DFT results

| Crystal | Symmetry | Case | Method | Result |
|---|---|---|---|---|
| CsRbK2I4 | P2/m, no. 10 | - | HISS | lowest optical phonon at the zone centre (negative if imaginary) 25.92 cm⁻¹ |
| BeZn4SeTe4 | Imm2, no. 44 | -0.75% (001) biaxial strain | GGA-PBEsol | lowest optical phonon at the zone centre (negative if imaginary) 44.41 cm⁻¹; mean electronic relative permittivity 8.503; long-wavelength refractive index (mean over directions) 2.916 |
| Sr2NiAuN | P4/mmm, no. 123 | - | PET-OMat-S (machine-learned potential) | lowest optical phonon at the zone centre (negative if imaginary) 26.73 cm⁻¹ |
| CaInCl3 | Cmcm, no. 63 | - | r²SCAN | lowest optical phonon at the zone centre (negative if imaginary) 21.76 cm⁻¹; mean electronic relative permittivity 3.502; long-wavelength refractive index (mean over directions) 1.871 |
| CdSiF6 | R-3, no. 148 | lattice parameters set to HgSiF6 values | r²SCAN | lowest optical phonon at the zone centre (negative if imaginary) 118.8 cm⁻¹; mean electronic relative permittivity 2.101; long-wavelength refractive index (mean over directions) 1.450; birefringence (extraordinary less ordinary index) 0.011 |
| AgAuSn8 | C222 | - | r²SCAN | lowest optical phonon at the zone centre (negative if imaginary) 26.63 cm⁻¹ |
| NS2 | Im-3, no. 204 | - | r2SCAN+D3(BJ) | lowest optical phonon at the zone centre (negative if imaginary) 41.37 cm⁻¹ |
| Na3RbAg2Bi2 | Pm, no. 6 | - | r²SCAN | lowest optical phonon at the zone centre (negative if imaginary) 42.89 cm⁻¹ |
| HfAuAl | P63/mmc, no. 194 | lattice parameters set to NbAuAl values | HSE12 | lowest optical phonon at the zone centre (negative if imaginary) 50.97 cm⁻¹ |
| Li2SrI4 | C2/m, no. 12 | - | HSE | lowest optical phonon at the zone centre (negative if imaginary) 28.22 cm⁻¹ |
| ZnHgSeTe | P3m1, no. 156 | +1.5% (001) biaxial strain | GGA-PBEsol | lowest optical phonon at the zone centre (negative if imaginary) 21.09 cm⁻¹ |
| LiYPdGe | F-43m, no. 216 | - | DFT-LDA | lowest optical phonon at the zone centre (negative if imaginary) 141.3 cm⁻¹ |